First-principles data

| Formula | Symmetry | Case | Functional | Remark | Result |
|---|---|---|---|---|---|
| V3GaC2 | P63/mmc | - | r2SCAN meta-GGA | - | interband part of Im ε(ω) at a photon energy of 0.5 eV 50; interband part of Im ε(ω) at a photon energy of 0.75 eV 39; interband part of Im ε(ω) at a photon energy of 1 eV 20; interband part of Im ε(ω) at a photon energy of 1.25 eV 27; interband part of Im ε(ω) at a photon energy of 1.5 eV 31; interband part of Im ε(ω) at a photon energy of 2 eV 17 |
| monoclinic C6H8I4N4Pb | C2/c | - | r2SCAN shifted to the HSE06 gap with spin–orbit coupling | - | n(0) 2.22; high-frequency dielectric constant ε_∞ 4.92; real refractive index (589 nm) 2.47; static electronic birefringence 0.291; 589 nm birefringence 0.343; photon energy at which the direct absorption coefficient reaches 1 μm⁻¹ 1.78 eV |
| cubic CoZr6Br15 | Im-3m | - | r2SCAN+rVV10 | - | second-order elastic constant C11 67.8 GPa; second-order elastic constant C12 16.0 GPa; second-order elastic constant C44 20.4 GPa |
| trigonal LaPdTl | P31m | substitutional Hg impurity at the Tl site, 1/9 substitution | r2SCAN+rVV10 | - | mean density of states in a window of roughly ±0.4 eV centred on E_F 0.619 states/eV per atom |
| monoclinic MoGaO3 | C2/c | - | HSE06 hybrid DFT | not the ground state | calculated E_g 1.84 eV |
| tetragonal Cu2ZnIn | P4/mmm | - | r2SCAN meta-GGA | - | volume-specific absorption cross-section σ_abs/V of a small sphere in H₂O (400–700 nm) 9.0 μm²/μm³; volume-specific absorption cross-section σ_abs/V of a small sphere in H₂O (700–1350 nm) 4.0 μm²/μm³ |
| SrAg2F6 | Cmcm | - | r2SCAN meta-GGA | - | second-order elastic constant C11 92.9 GPa; second-order elastic constant C12 29.9 GPa; second-order elastic constant C13 33.1 GPa; second-order elastic constant C22 45.1 GPa; second-order elastic constant C23 18.1 GPa; second-order elastic constant C33 82.3 GPa |
| orthorhombic Ba2BiVO6 | Cmc21 | - | r2SCAN meta-GGA | - | shear modulus 16.8 GPa; tensile modulus 44.7 GPa; Poisson's ratio 0.33; density 5.56 g/cm^3; bulk modulus −V(∂P/∂V) 38.0 GPa; elastic anisotropy index Aᵁ 2.2 |
| monoclinic MgCu2SiSSe3 | Cm | biaxially strained by -1.6% in the (001) plane | DFT-LDA | - | calculated E_g 0.90 eV |
| monoclinic SnAs2O4 | P21/c | - | r2SCAN meta-GGA | - | B/G 1.09; longitudinal sound velocity 2.84 km/s; transverse acoustic velocity 1.82 km/s; v_m 2.00 km/s; Debye temperature θ_D 232 K; minimum lattice thermal conductivity 0.55 W m⁻¹ K⁻¹ |
| cubic Ti2FeRu | Fm-3m | - | r2SCAN meta-GGA | - | occupation n_3d per Ti atom 2.8; normalized first moment of the occupied Ti 3d projected density of states about E_F -2.61 eV; occupation n_3d per Fe atom 7.0; normalized first moment of the occupied Fe 3d projected density of states about E_F -1.90 eV; occupation n_4d per Ru atom 7.4; normalized first moment of the occupied Ru 4d projected density of states about E_F -3.28 eV |
| AgAuSe | Cc | - | r2SCAN+rVV10 | - | electron DOS effective mass 0.40 m_e; conduction-band effective DOS at 300 K 6.4e+18 cm^-3; energy difference between the first and second conduction bands 0.92 eV; m_h 0.96 m_e; hole DOS effective mass 2.9 m_e; N_v at 300 K 1.3e+20 cm^-3 |
| tetragonal Hf2FePdBi2 | I-42d | - | r2SCAN meta-GGA | - | ΔE_hull 69 meV per atom; cohesion energy 4.64 eV per atom; density 12.42 g/cm^3; spin-orbit-corrected formation energy per atom -0.247 eV per atom |
| orthorhombic BaZnOSe | Cmcm | - | r2SCAN shifted to the HSE06 gap | - | photon energy at which the direct absorption coefficient reaches 1 μm⁻¹ 3.38 eV; calculated optical absorption onset relative to E_g 0.37 eV; photon energy at which the direct absorption coefficient reaches 10 μm⁻¹ 4.23 eV; absorption coefficient at 589 nm from direct transitions 0.00 per μm; maximum theoretical PV efficiency for a 0.5-micrometer-thick absorber (direct absorption only) 2.4 % |
| rhombohedral BaTiO3 | R3m | interstitial Cr | r2SCAN with HSE06 band edges | further charges may be stable | (+5/+6) CTL below the CBM 3.42 eV; (+4/+5) CTL below the CBM 3.08 eV; (+3/+4) CTL above the VBM 1.06 eV; (+3/+4) CTL below the CBM 2.90 eV |
| monoclinic HgZn4S2Te3 | Cm | biaxially strained by -1.5% in the (001) plane | HSE06 hybrid DFT | - | volume 25.8 A^3/atom |